Calculated properties

orthorhombic SnCu2SiO6 [Pmm2, #25]; PBEsol (remark: not the ground state; doubtful: it includes the strain energy of another functional's geometry); ΔHf -1.37 eV atom⁻¹
rhombohedral SnFeLa2O6 [R-3, #148]; optB86b-vdW+U (remark: not the ground state); max. atomic spin moment ms 3.782 Bohr magnetons
HfTaGa [Fmmm]; r2SCAN; plasma frequency 3.15 eV; RMS Fermi velocity 4.90 ×10⁵ m/s; ρ0 × λ 25.1 ×10⁻¹⁶ Ω m²; minimum plasma frequency 2.68 eV; maximum Drude plasma frequency 3.83 eV; resistivity × MFP along the best axis 16.9 ×10⁻¹⁶ Ω m²
trigonal NbMn2Sr3O9 [P-3m1, #164]; r2SCAN+U; separation of the two highest valence bands in the VBM spin channel 1.06 eV
monoclinic Al3Ni2MgLa2 [Cm, #8]; r2SCAN; K0 67 GPa
rhombohedral GaAg2PdSc4 [R-3m, #166]; MACE-MPA-0 (machine-learned potential); K0 73 GPa
orthorhombic TaCsB2O6 [Pmn2_1, #31]; r2SCAN (on a learned potential's structures, which DFT didn't relax again where its forces were small, with any size correction from that potential's own relaxations); 3D percolation barrier for vacancy-mediated O migration 2.26 eV
hexagonal AgNi3CaB [P6/mmm, #191]; r2SCAN; plasma frequency 3.75 eV; RMS Fermi velocity 4.97 ×10⁵ m/s; ρ0 × λ 18.4 ×10⁻¹⁶ Ω m²; minimum plasma frequency 2.76 eV; maximum Drude plasma frequency 5.20 eV; resistivity × MFP along the best axis 10.7 ×10⁻¹⁶ Ω m²
orthorhombic AlIn2N3 [Cmc2_1, #36], free holes; HSE06 + spin-orbit coupling; S (900 K, doping 1e+18 cm⁻³) 798 μV K⁻¹; S (900 K, doping 1e+19 cm⁻³) 600 μV K⁻¹; S (900 K, doping 1e+20 cm⁻³) 402 μV K⁻¹; S (900 K, doping 1e+21 cm⁻³) 213 μV K⁻¹
KAlBr6 [P1]; r2SCAN+rVV10; 3p-projected electron count per K site in the occupied bands 6.0; band center ε_3p − E_VBM of occupied K states -12.10 eV; 3p-projected electron count per Al site in the occupied bands 1.6; 4p-projected electron count per Br site in the occupied bands 5.3; band center ε_4p − E_VBM of occupied Br states -1.52 eV
zinc tin arsenide (110) [I-42d] covered by copper(I) bromide (110) [F-43m]; r2SCAN+rVV10; work of separation W_sep 0.84 J m⁻²; distance between the closest film and substrate atoms 2.28 angstrom; interface dipole energy 0.05 eV
MgZnPb2As4 [I-4], +2.4% uniaxial strain along [100]; r2SCAN (remark: without LO-TO splitting); ω_max(Γ) 296 cm-1